Simulation summary

| Compound | Space group | System | Theory | Remark | Result | experiment |
|---|---|---|---|---|---|---|
| Li2PaTi2S6 | C2/m | - | r²SCAN | - | mean Bader charge on lithium atoms 0.91 e; mean Bader charge on protactinium atoms 2.25 e; mean Bader charge on titanium atoms 1.67 e; mean Bader charge on sulfur atoms -1.23 e | - |
| Pt2Si | P6_3/mmc | - | r²SCAN | - | average DOS within approximately ±0.2 eV of the Fermi level 0.375 states/eV per atom | - |
| Sc6AuZn3 | P2_1/m | - | r²SCAN | - | dNN(Sc–Au) 2.68 Å; dNN(Sc–Zn) 2.69 Å; minimum Sc–Sc interatomic distance 2.98 Å | - |
| La2Pt4Ge3Si | P-4m2 | - | r²SCAN | - | absorption cross section per particle volume (C_abs/V) for a small sphere immersed in water, 400 to 700 nm 20 μm²/μm³; absorption cross section per particle volume (C_abs/V) for a small sphere immersed in water, 700 to 1350 nm 7.3 μm²/μm³ | - |
| Ag2BeGeSe4 | I-4 | - | r²SCAN | - | D_calc 5.53 g/cm3; E_compound − E_competing phases 7 meV/atom; E_coh 3.35 eV per atom | - |
| In3I2Cl | I4/mmm | - | r²SCAN+rVV10 | - | mean Bader charge on indium atoms 0.67 e; mean Bader charge on iodine atoms -0.62 e; mean Bader charge on chlorine atoms -0.78 e | - |
| Re2GaC | P6_3/mmc | at 2.5 GPa | TASK | - | theoretical band gap 0.00 eV | - |
| YTiNi4Ga2 | P-6m2 | - | HISS+SOC | - | average DOS within approximately ±0.2 eV of the Fermi level 0.563 states/eV per atom | - |
| wurtzite BeO | - | - | PBEsol | without LO-TO splitting | highest optical phonon frequency at Γ 872 cm^-1 | highest zone-centre phonon = 1097 cm⁻¹ (bromellite, Raman) |
| Ti5In | Cmmm | - | r²SCAN | - | elastic constant C44 78.5 GPa; elastic constant C55 106 GPa; elastic constant C66 84.2 GPa | - |
| MnPd8Ge2 | Cm | - | r²SCAN | - | plasma energy 3.51 eV; root-mean-square Fermi velocity 4.19 ×10⁵ m/s; product of resistivity and mean free path 18.2 ×10⁻¹⁶ Ω m²; smallest principal plasma frequency 3.03 eV; Drude plasma energy (maximum over directions) 4.30 eV; electrical resistivity times electron mean free path (ρ·λ) for transport along the best axis 13.0 ×10⁻¹⁶ Ω m² | - |
| Fd-3m ZnAl2S4(110) on F-43m GaAs(110) | - | - | r²SCAN+rVV10 with HSE06 band edges | - | ΔEv (ZnAl2S4 relative to GaAs) -1.79 eV; ΔEc (ZnAl2S4 relative to GaAs) 0.319 eV | - |
| U2NiAgSn2 | P-6m2 | - | PBEsol | - | net spin moment 0.86 μB per atom | - |
| Fe3F8·2H2O | P-1 | - | r²SCAN+U | - | principal EFG component Vzz at the O site -15.2 ×10²¹ V/m²; ηQ(O) 0.65; absolute value of eQV_zz/h at the oxygen nucleus 9.43 MHz; maximum oxygen nuclear quadrupole resonance (NQR) frequency 2.64 MHz | - |
| K4La3BiO8 | R-3m | - | r²SCAN shifted to the HSE06 gap | - | direct absorption edge (α = 1 μm⁻¹) 4.59 eV; theoretical onset–gap separation (E_onset − E_gap) 0.29 eV; direct absorption edge (α = 10 μm⁻¹) 4.59 eV; direct absorption coefficient at 589 nm 0.00 per μm; theoretical maximum power conversion efficiency of a 0.5 μm thick solar cell from direct absorption 0.0 % | - |
| double perovskite Ba2DySbO6 | - | conduction electrons | HSE06 | - | maximum PF/τ at room temperature with a Seebeck coefficient of at least 100 μV/K in magnitude 2.5 ×10¹⁰ W/(m K² s); maximum PF/τ at 600 K with a Seebeck coefficient of at least 100 μV/K in magnitude 7.4 ×10¹⁰ W/(m K² s) | - |
| CsLaSe2O8 | P-3m1 | - | r²SCAN | doubtful | harmonic average of the effective mass of holes over crystal directions 2.826 m₀ | - |
| Ag4SnSb (110) surface | P4/mmm | slab thickness = 7.8 Å | r²SCAN | - | mean NN distance 2.832 Å; separation of the film's two opposite outermost atomic planes 5.446 Å; minimum atomic pair distance r_min 2.794 Å | - |
| Rb2KSbSe4 | I-42m | - | r²SCAN+rVV10 | - | valence-band separation Ev1 − Ev2 0.00 eV | - |
| hexagonal TaB2 | - | -1.2% isotropic strain within the (10-10) plane | PBEsol | - | average DOS within approximately ±0.2 eV of the Fermi level 0.324 states/eV per atom; Fermi velocity averaged over the Fermi surface 8.891 10⁵ m/s; E_strain 5.491 meV/atom; ⟨σ∥⟩ (tension positive) -8.394 GPa | - |
| CrTa2F12 | P-1 | - | r²SCAN+U+rVV10 | - | electron affinity of an isolated layer 4.11 eV; net magnetic moment of the monolayer 4 μB per formula unit; monolayer thickness excluding van der Waals radii 7.69 Å; layer-to-layer distance in the crystal 8.48 Å; nearest atom-pair distance across the interlayer gap 2.80 Å | - |
| Pb(OH)Cl | C2/m | - | HSE06 | - | theoretical monolayer bandgap Eg 4.45 eV | - |
| Gd2O3 | Ia-3 | (111) surface, ending in 3 O over 3 O and 3 O, from the bulk band edges | r²SCAN | - | valence band maximum below the vacuum level 5.76 eV | - |
| Mn5V4O12 | C2/c | - | r²SCAN+U | - | minimum optical phonon frequency at q = 0 85 cm^-1 | - |
| double perovskite Sr2AlTaO6 | - | +1% isotropic strain within the (110) plane | r²SCAN | - | static relative permittivity 25.2 | unstrained Sr(Al0.5Ta0.5)O3 (cubic, Fm-3m): static permittivity = 11.78 (ordered) |
| CaY2Ge4O12 | Cmme | - | HSE06 | - | theoretical minimum direct band gap 5.23 eV; theoretical fundamental gap including spin–orbit effects 5.24 eV | - |
| LaRuH5 | P2_1/m | - | r²SCAN | - | plasma energy 1.47 eV; root-mean-square Fermi velocity 2.06 ×10⁵ m/s; product of resistivity and mean free path 54.9 ×10⁻¹⁶ Ω m²; smallest principal plasma frequency 0.90 eV; Drude plasma energy (maximum over directions) 1.92 eV; electrical resistivity times electron mean free path (ρ·λ) for transport along the best axis 34.5 ×10⁻¹⁶ Ω m² | - |
| SrTiOsO6 | C2 | - | HSE06 | - | theoretical minimum direct band gap 1.82 eV | - |
| Ho3Mn3Ga2Si (0001) surface | P-62m | terminated by Mn3Ga2 over Ho3Si | r²SCAN | - | work function φ 4.03 eV | - |
| FeRh4Al5 | P4/mmm | - | r²SCAN | - | elastic constant C11 358 GPa; elastic constant C12 123 GPa; elastic constant C13 109 GPa; elastic constant C33 319 GPa; elastic constant C44 128 GPa; elastic constant C66 132 GPa | - |
| Cd2ZnSe3 | Imm2 | Cd vacancy | HSE06 | further charges may be stable | transition level ε(0/2+) measured from the VBM 0.44 eV; transition level ε(0/2+) measured down from the CBM 1.27 eV; transition level ε(2-/0) measured from the VBM 0.65 eV; transition level ε(2-/0) measured down from the CBM 1.06 eV | - |
| C16H16O14U | P-1 | - | r²SCAN+rVV10 | - | effective mass of holes at 10° to the b-axis 0.95 m₀; m* of holes at 11° from the normal to (100) 4.7 m₀ | - |